{"formula": "SbF3", "sg": "#41", "xc": "r2SCAN", "remark": "without LO-TO splitting", "ω_max(Γ) [cm⁻¹]": 586}